Simulation summary

[r²SCAN + SOC] Ba3Si4P6 [P2_1/m, monoclinic] (remark: The undoped crystal's own electrons and holes change the coefficient by 10 μV/K or more up to 10¹⁹ per cm³ at 900 K, and the second set's often at heavier doping and lower temperature too. Those values hang on the gap, and on giving electrons and holes the same relaxation time. r2SCAN usually makes a gap too narrow. HSE06 gives these bands a gap of 1.08 eV): S_undoped(600 K) = -200 uV/K, S_undoped(900 K) = -204 uV/K
[r²SCAN + SOC] AgSnVO5 [C2/c] (remark: The undoped crystal's own electrons and holes change the coefficient by 10 μV/K or more up to 10¹⁸ per cm³ at 900 K, and the second set's often at heavier doping and lower temperature too. Those values hang on the gap, and on giving electrons and holes the same relaxation time. r2SCAN usually makes a gap too narrow. HSE06 gives these bands a gap of 2.76 eV; The holes are so heavy that they may hop rather than move in bands, which the calculation assumes): undoped thermopower at 900 K with ∇T along the direction of best electrical conduction = -704 uV/K, undoped Seebeck coefficient along the second-best conducting direction at 900 K = -882 uV/K, 900 K undoped thermopower along the axis of third-highest σ = -700 uV/K